- Nb5VMo6Si4 in C2: HSE06 unit cell volume 480.1 Å³, number of atoms in the cell 32
- W3Pt in Pm-3m: LDA unit cell volume 60.54 Å³, number of formula units Z 1